Computed values

ZnSiPSb (Cc, No. 9) (ε_biax = +0.75% in the (001) plane) was studied in PBEsol, where its minimum optical phonon frequency ω_min at the Γ point (imaginary modes negative) equals 68.54 1/cm.

La2O2Se(01-11) on a BaSnO3(110) substrate, fit 2 was studied in r²SCAN+rVV10, where its ideal work of separation (W_sep) equals 0.922 J/m^2, its smallest cross-interface atomic separation equals 2.40 Å and its interface dipole equals 0.0233 eV.

Within r²SCAN+rVV10, tribasic copper chloride (P2_1/m, No. 11) (at a temperature of 300 K) is found to have a third-order anharmonic force in classically sampled thermal configurations as a percent of the harmonic force of 20.

Within MACE-MPA-0 (machine-learned potential), Cd2MgTe3 (Cmc2_1, No. 36) is found to have a minimum optical phonon frequency ω_min at the Γ point (imaginary modes negative) of 30.36 1/cm.

OsTaAs (Pnma, No. 62) was studied in Meep, on r²SCAN, where its contrast of the reticle's dense line/space pattern equals 96.5 % and its two-pitch best-focus delta of the mask equals 5.2 nm.

Within r2SCAN, VHfSi (P4/nmm, No. 129) is found to have a root-mean-square displacement of Hf along one axis at 0 K of 0.028 Å, a root-mean-square displacement of V along one axis at 0 K of 0.038 Å and a root-mean-square displacement of Si along one axis at 0 K of 0.044 Å.

Within r2SCAN, Sr3Ge2B6O16 (P-1, No. 2) (at a temperature of 600 K) is found to have a third-order anharmonic force in classically sampled thermal configurations as a percent of the harmonic force of 18, a 4ph percentage of the scattering rate of heat-carrying modes of 17 and a percentage of lattice thermal conductivity from wave-like tunnelling of 31.

apatite-type barium chloroarsenate was studied in HSE06, where its calculated bandgap energy equals 6.15 eV.